Q: What does r2SCAN give for CaCoZnP (P4/nmm)?
A: The unscreened Drude plasma frequency ħω_p is 5.10 eV, the lowest unscreened intraband plasma energy over electric-field directions is 2.32 eV, the lowest plasmon energy is 15.35 eV, the plasmonic quality factor −ε1/ε2 at 633 nm is 0.84, the αs (opaque sample) is 34 % and the visible transmittance T_vis at a film thickness of 10 nm is 40 %.

Q: What does r2SCAN give for AlPd5Ti (P4/mmm, #123)?
A: The unscreened Drude plasma frequency ħω_p is 3.80 eV, the lowest unscreened intraband plasma energy over electric-field directions is 3.18 eV, the lowest plasmon energy is 9.10 eV, the αs (opaque sample) is 41 %, the visible transmittance T_vis at a film thickness of 10 nm is 8 % and the hyperbolic window width is 0.00 eV.